Calculated properties

## orthorhombic Ta2Nb3Mo [Cmmm]
DFT (r2SCAN) results
unscreened Drude plasma energy: 6.83 eV
minimum Drude plasma frequency over polarization directions: 6.34 eV
position of the lowest plasmon resonance: 11.65 eV
LSPR quality factor −ε′/ε″ (λ = 633 nm): 0.06
total solar absorptance of an opaque surface: 32 %
fraction of daylight transmitted by a 10-nm-thick film: 21 %

## orthorhombic Ce4N2Te3 [Pnma]
r2SCAN+rVV10 results
formation energy: -1.8 eV atom⁻¹

## titania-II [Pbcn]
DFT (r2SCAN) results
magnitude of C_Q(O): 1.83 MHz
highest-frequency O NQR line: 0.521 MHz

## tetragonal YCo9Ge4 [I4/mcm]
DFT (r2SCAN) results
n(Ge 4p) per atom summed over filled states: 3.2
occupied Ge 4p band centre relative to E_F: -4.30 eV